Computed values

CdGa₄Sb₄Se in No. 160 by GW (G₀W₀@r2SCAN) -> calculated band gap 0.7 eV
Na2In2(HPO4)4·H2O in P-1 by HSE06 -> calculated band gap 6.0 eV